First-principles data

When CuGaSe2 (110) [I-42d] covered by Na3PaF8 (110) [I4/mmm] is calculated with r2SCAN+rVV10, the work of separation W_sep is 0.390 J/m^2, the minimum atom–atom distance between film and substrate is 1.97 Å and the interface dipole is -1.49 eV.
When R-3m CuRhO2(01-12) on I-4 ZnAl2Te4(100) is calculated with r2SCAN+rVV10, the work of separation W_sep is 0.782 J/m^2, the minimum atom–atom distance between film and substrate is 1.80 Å and the interface dipole is -0.670 eV.
We ran r2SCAN+rVV10 on Mg2Si (111) [Fm-3m] covered by Rb2PbCl6 (111) [Fm-3m] and found that its work of separation W_sep is 1.61 J/m^2, its minimum atom–atom distance between film and substrate is 2.31 Å and its interface dipole is 2.15 eV.
When RuSe2 (100) [Pa-3] covered by Cu2GeTe3 (010) [Imm2] is calculated with r2SCAN+rVV10 (remark: this method failed a lab check: work of separation), the work of separation W_sep is 0.81 J/m^2.
When TlInTe2 (110) [I4/mcm] covered by YVO4 (100) [I41/amd] is calculated with r2SCAN+rVV10, the work of separation W_sep is 0.350 J/m^2, the minimum atom–atom distance between film and substrate is 2.74 Å and the interface dipole is 0.249 eV.
We ran r2SCAN+rVV10 on Ibam SiS2(110) on R-3m CdCN2(01-12) and found that its work of separation W_sep is 0.234 J/m^2, its minimum atom–atom distance between film and substrate is 3.03 Å and its interface dipole is -0.281 eV.
We ran r2SCAN+rVV10 on HgF2 (111) [Fm-3m] covered by NbSe2 (0001) [P63/mmc] (remark: this method failed a lab check: work of separation) and found that its work of separation W_sep is 0.406 J/m^2.
When RbLuSe2 (0001) [R-3m] covered by SrF2 (111) [Fm-3m] is calculated with r2SCAN+rVV10, the work of separation W_sep is 0.223 J/m^2, the minimum atom–atom distance between film and substrate is 3.03 Å and the interface dipole is 0.760 eV.
We ran r2SCAN+rVV10 on NiAl (110) bonded to Cu2O (111) (cuprite structure) (remark: this method failed its lab check) and found that its work of separation W_sep is 2.19 J/m^2, its min(W_sep, 2γ_metal) is 2.19 J/m^2 and its contact angle is 85 degrees.
When Ru (0001) [P63/mmc] covered by MnGa (101) [P4/mmm] is calculated with r2SCAN+rVV10, the work of separation W_sep is 4.54 J/m^2, the minimum atom–atom distance between film and substrate is 2.62 Å and the contact potential difference Φ(film) − Φ(substrate) is -0.542 eV.
We ran r2SCAN+rVV10 on Pnma SrCaSn(100) on P63/mmc CaIn2P2(0001) and found that its work of separation W_sep is 1.29 J/m^2, its minimum atom–atom distance between film and substrate is 2.81 Å and its interface dipole is -2.39 eV.
We ran r2SCAN+rVV10 on Ni3Ge (111) [Pm-3m] covered by MgB2 (10-11) [P6/mmm] and found that its work of separation W_sep is 3.38 J/m^2, its minimum atom–atom distance between film and substrate is 2.04 Å and its contact potential difference Φ(film) − Φ(substrate) is -1.48 eV.